Simulation summary

Crystal	Space group	Functional	Result
rhombohedral WTe$_{2}$	R3m	HSE06+SOC	undoped Seebeck coefficient (600 K) -86 μV/K; undoped Seebeck coefficient (900 K) -102 μV/K
orthorhombic Cd$_{2}$ZnSe$_{3}$	Imm2	HSE06+SOC	undoped Seebeck coefficient (a, 900 K) -600 μV/K; undoped Seebeck coefficient (b, 900 K) -692 μV/K; undoped Seebeck coefficient (c, 900 K) -651 μV/K
trigonal WMo$_{2}$Se$_{6}$	P3m1	HSE06+SOC	undoped Seebeck coefficient (900 K) 45 μV/K
413 MAX phase AlTi$_{4}$N$_{3}$	-	HSE06+SOC	undoped Seebeck coefficient (600 K) -15 μV/K; undoped Seebeck coefficient (900 K) -33 μV/K